* hcp argon: rVV10 (remark: doubtful: two programs disagree under rVV10) conventional cell volume (2 atoms) 69.25 Å³, volume per atom 34.63 Å³
* Ni6Co8AlRu (I4/mmm): PET-OMat-S (machine-learned potential) conventional cell volume 356.5 Å³, number of atoms in the cell 32
* CuTeF$_6$ (Fm$\bar{3}$m, #225): LDA conventional cell volume (Z = 4) 522.8 Å³
* Tl$_2$LaAcSe$_2$S$_2$ (P2/m, #10): HSE06 conventional cell volume (8 atoms) 257.0 Å³
* AuAg$_3$S$_2$ (R$\bar{3}$m, #166): r2SCAN+rVV10 conventional cell volume (hexagonal axes) 448.0 Å³, number of atoms in the cell 18, volume per atom 24.89 Å³
* Ti$_3$Ge (Pm$\bar{3}$n, #223): r²SCAN conventional cell volume (Z = 2) 127.4 Å³, volume per atom 15.93 Å³
* Sn$_2$Pb$_7$ (P$\bar{3}$1m, #162): r²SCAN conventional cell volume 273.8 Å³, number of atoms in the cell 9, volume per atom 30.42 Å³
* Re$_{13}$Ce$_8$B$_{12}$ (R$\bar{3}$m, #166): r²SCAN conventional cell volume (hexagonal axes, Z = 3) 1418 Å³